First-principles data

compound & symmetry & method & result & measured \\
\hline
Be$_{3}$LaN$_{3}$ & No. 223 & r²SCAN & shear modulus 108 GPa; Young's modulus 273 GPa & - \\
ZrVO4 & P21/c & r2SCAN+U & shear modulus 106 GPa; Young's modulus 276 GPa; Poisson ratio 0.30; density 5.05 g/cm³; hydrostatic bulk modulus 223 GPa; universal anisotropy index 1.2 & - \\
Ir$_{2}$MnZn & No. 225 & r²SCAN & shear modulus 107 GPa; Young's modulus 278 GPa; Poisson ratio 0.30; density 15.4 g/cm³; hydrostatic bulk modulus 232 GPa; universal anisotropy index 1.2 & - \\
Fe$_{3}$Ge$_{2}$In & No. 191 & r²SCAN & shear modulus 67 GPa; Young's modulus 170 GPa & - \\
CaCu$_{2}$LaO$_{5}$ & No. 123 & r²SCAN & shear modulus 81.0 GPa; Young's modulus 205 GPa; Poisson ratio 0.27; density 6.20 g/cm³; hydrostatic bulk modulus 141 GPa; universal anisotropy index 0.71 & - \\
TiSn(PO4)2 & P21/m & r²SCAN & shear modulus 25.8 GPa; Young's modulus 66.5 GPa; Poisson ratio 0.29; density 3.67 g/cm³; hydrostatic bulk modulus 43.0 GPa; universal anisotropy index 3.2 & - \\
HfO$_{6}$Sr$_{4}$ & No. 167 & r²SCAN & shear modulus 52 GPa; Young's modulus 132 GPa & - \\
BaMnO$_{9}$Si$_{3}$ & No. 188 & r2SCAN+U & shear modulus 67.7 GPa; Young's modulus 173 GPa; Poisson ratio 0.28; density 3.86 g/cm³; hydrostatic bulk modulus 130 GPa; universal anisotropy index 0.01 & - \\
Al$_{8}$HoMn$_{4}$ & No. 139 & r²SCAN & shear modulus 84.0 GPa; Young's modulus 196 GPa; Poisson ratio 0.16; density 4.99 g/cm³; hydrostatic bulk modulus 96.8 GPa; universal anisotropy index 0.10 & - \\
Ca$_{2}$Ge$_{3}$Pt & No. 191 & r²SCAN & shear modulus 45 GPa; Young's modulus 112 GPa & - \\
Hg3HfSe2Cl6 & P21/c & r2SCAN+rVV10 & shear modulus 10 GPa; Young's modulus 27 GPa & - \\
ordered Hf$_{0.5}$Zr$_{0.5}$AuGa & No. 187 & r²SCAN & shear modulus 68.0 GPa; Young's modulus 176 GPa; Poisson ratio 0.29; density 12.2 g/cm³; hydrostatic bulk modulus 139 GPa; universal anisotropy index 0.18 & - \\
A7 elemental phosphorus & No. 166 & r2SCAN+rVV10 & shear modulus 69.2 GPa; Young's modulus 155 GPa; Poisson ratio 0.12; density 3.26 g/cm³; hydrostatic bulk modulus 57.6 GPa; universal anisotropy index 2.2 & bulk modulus 46 GPa (rhombohedral, powder, high-pressure phase, extrapolated to zero pressure, diamond anvil XRD); P (molecular P4): density 1.82 g/cm³; P (plastic crystal phase): shear modulus 1.8 GPa; P (white, I-43m): Young's modulus 4.61 GPa, Poisson's ratio 0.335 \\
As$_{2}$Be$_{4}$Te & No. 137 & r2SCAN+rVV10 & shear modulus 55 GPa; Young's modulus 133 GPa & - \\
Cs$_{2}$H$_{5}$In & No. 123 & r2SCAN+rVV10 & shear modulus 12 GPa; Young's modulus 30 GPa & - \\
Sc$_{5}$SeSn$_{3}$ & No. 193 & r²SCAN & shear modulus 56.5 GPa; Young's modulus 137 GPa; Poisson ratio 0.21; density 5.44 g/cm³; hydrostatic bulk modulus 78.1 GPa & - \\
Cu$_{2}$Ni$_{3}$Se$_{8}$ & No. 12 & r²SCAN & shear modulus 25 GPa; Young's modulus 67 GPa & - \\
Be$_{11}$Ga$_{2}$Pd$_{13}$ & No. 123 & r²SCAN & shear modulus 60 GPa; Young's modulus 162 GPa & - \\
AlIr$_{3}$ & No. 44 & r²SCAN & shear modulus 145 GPa; Young's modulus 377 GPa & - \\
Y3GaN & Pm-3m & r²SCAN & shear modulus 71.4 GPa; Young's modulus 171 GPa; Poisson ratio 0.20; density 5.48 g/cm³; hydrostatic bulk modulus 94.8 GPa; universal anisotropy index 0.05 & - \\
Cs4B5C25 & Amm2 & r²SCAN & shear modulus 56 GPa; Young's modulus 140 GPa & - \\
half-Heusler MnPtSn & - & r²SCAN & shear modulus 31 GPa; Young's modulus 86 GPa & - \\
Ta2CSe2 & R-3m & r2SCAN+rVV10 & shear modulus 40.2 GPa; Young's modulus 101 GPa; Poisson ratio 0.26; density 10.1 g/cm³; hydrostatic bulk modulus 49.8 GPa; universal anisotropy index 10 & - \\
ZrF$_{4}$·3H$_{2}$O & No. 14 & r2SCAN+rVV10 & shear modulus 13.8 GPa; Young's modulus 36.2 GPa; Poisson ratio 0.31; density 2.87 g/cm³; hydrostatic bulk modulus 26.1 GPa; universal anisotropy index 4.4 & ZrF4(H2O)3 (P-1): density 2.792 g/cm³ (single crystal) \\
InSbSe & Pnma & r2SCAN+rVV10 & shear modulus 10 GPa; Young's modulus 26 GPa & - \\
Bi$_{2}$O$_{5}$Sr$_{2}$ & No. 11 & r²SCAN & shear modulus 28.4 GPa; Young's modulus 71.5 GPa; Poisson ratio 0.26; density 6.55 g/cm³; hydrostatic bulk modulus 46.5 GPa; universal anisotropy index 0.59 & Bi2O5Sr2 (phase not stated): density 6.628 g/cm³ (from XRD lattice parameters) \\
AgF$_{6}$Ru & No. 148 & r²SCAN & shear modulus 7.3 GPa; Young's modulus 19.0 GPa; Poisson ratio 0.31; density 4.57 g/cm³; hydrostatic bulk modulus 16.3 GPa; universal anisotropy index 7.4 & - \\
F$_{6}$InRb$_{2}$Sc & No. 225 & r²SCAN & shear modulus 6 GPa; Young's modulus 17 GPa & - \\
O$_{7}$Ti$_{2}$Zn$_{3}$ & No. 36 & r²SCAN & shear modulus 76.9 GPa; Young's modulus 200 GPa; Poisson ratio 0.30; density 5.49 g/cm³; hydrostatic bulk modulus 169 GPa; universal anisotropy index 0.14 & - \\
Bi$_{3}$K$_{8}$O$_{24}$Ta$_{5}$ & No. 221 & r²SCAN & shear modulus 115 GPa; Young's modulus 282 GPa & - \\
LuPt5 & Cmmm & r²SCAN & shear modulus 74 GPa; Young's modulus 198 GPa & - \\
Ti3Ru4Sb2 & R3m & r²SCAN & shear modulus 97 GPa; Young's modulus 251 GPa & - \\